Hf4PtZn3 (space group #25); r2SCAN; unscreened Drude plasma frequency ħω_p 3.32 eV; lowest of the three principal unscreened plasma energies 1.90 eV; energy of the lowest plasmon mode 15.07 eV; plasmonic quality factor −ε1/ε2 at 633 nm 0.29; absorptance averaged over the solar spectrum in the opaque limit 42 %; visible light transmittance of a 10 nm film 35 %
Ca2AgGa5 (space group #63); r2SCAN; unscreened Drude plasma frequency ħω_p 3.87 eV; lowest of the three principal unscreened plasma energies 2.61 eV; energy of the lowest plasmon mode 12.50 eV; plasmonic quality factor −ε1/ε2 at 633 nm 0.18; absorptance averaged over the solar spectrum in the opaque limit 37 %; visible light transmittance of a 10 nm film 18 %
Mn5NiRh4 (space group #123); r2SCAN; unscreened Drude plasma frequency ħω_p 4.64 eV; lowest of the three principal unscreened plasma energies 4.34 eV; plasmonic quality factor −ε1/ε2 at 633 nm 0.35; absorptance averaged over the solar spectrum in the opaque limit 39 %; visible light transmittance of a 10 nm film 29 %; spectral width of the hyperbolic regime 0.00 eV
NbFe2 (space group #227); r2SCAN; unscreened Drude plasma frequency ħω_p 4.18 eV; energy of the lowest plasmon mode 9.74 eV; plasmonic quality factor −ε1/ε2 at 633 nm 0.01; absorptance averaged over the solar spectrum in the opaque limit 39 %; visible light transmittance of a 10 nm film 16 %; average interband ε₂ between 800 and 2500 nm 43
Tl3YSn2Se6 (space group C2/m); r²SCAN+rVV10; unscreened Drude plasma frequency ħω_p 2.08 eV; lowest of the three principal unscreened plasma energies 1.75 eV; energy of the lowest plasmon mode 15.05 eV; absorptance averaged over the solar spectrum in the opaque limit 66 %; visible light transmittance of a 10 nm film 43 %; spectral width of the hyperbolic regime 0.00 eV
Ta2V3Pt (space group #194); r2SCAN; unscreened Drude plasma frequency ħω_p 3.17 eV; lowest of the three principal unscreened plasma energies 2.79 eV; energy of the lowest plasmon mode 8.76 eV; absorptance averaged over the solar spectrum in the opaque limit 38 %; visible light transmittance of a 10 nm film 15 %; spectral width of the hyperbolic regime 0.00 eV
Ca4RhCuZn2 (space group #187); r²SCAN+rVV10; unscreened Drude plasma frequency ħω_p 4.02 eV; lowest of the three principal unscreened plasma energies 3.68 eV; energy of the lowest plasmon mode 8.43 eV; plasmonic quality factor −ε1/ε2 at 633 nm 1.1; absorptance averaged over the solar spectrum in the opaque limit 32 %; visible light transmittance of a 10 nm film 47 %
VCo2Rh (space group #123); r2SCAN; unscreened Drude plasma frequency ħω_p 4.37 eV; lowest of the three principal unscreened plasma energies 4.14 eV; energy of the lowest plasmon mode 10.55 eV; absorptance averaged over the solar spectrum in the opaque limit 34 %; visible light transmittance of a 10 nm film 8 %; spectral width of the hyperbolic regime 0.00 eV
BaTiIr (space group #129); r2SCAN; unscreened Drude plasma frequency ħω_p 2.32 eV; lowest of the three principal unscreened plasma energies 1.10 eV; energy of the lowest plasmon mode 10.08 eV; plasmonic quality factor −ε1/ε2 at 633 nm 0.08; absorptance averaged over the solar spectrum in the opaque limit 53 %; visible light transmittance of a 10 nm film 42 %
Ti5FeZn4 (space group #123); r2SCAN; unscreened Drude plasma frequency ħω_p 2.93 eV; lowest of the three principal unscreened plasma energies 1.35 eV; energy of the lowest plasmon mode 14.83 eV; absorptance averaged over the solar spectrum in the opaque limit 45 %; visible light transmittance of a 10 nm film 23 %; spectral width of the hyperbolic regime 0.00 eV
TiNb6Rh2 (space group #12); r2SCAN; unscreened Drude plasma frequency ħω_p 4.14 eV; lowest of the three principal unscreened plasma energies 3.87 eV; energy of the lowest plasmon mode 12.64 eV; plasmonic quality factor −ε1/ε2 at 633 nm 0.43; absorptance averaged over the solar spectrum in the opaque limit 31 %; visible light transmittance of a 10 nm film 15 %
LaScIr2Ga2 (space group #164); r2SCAN; unscreened Drude plasma frequency ħω_p 4.52 eV; lowest of the three principal unscreened plasma energies 3.72 eV; energy of the lowest plasmon mode 13.37 eV; plasmonic quality factor −ε1/ε2 at 633 nm 0.08; absorptance averaged over the solar spectrum in the opaque limit 40 %; visible light transmittance of a 10 nm film 23 %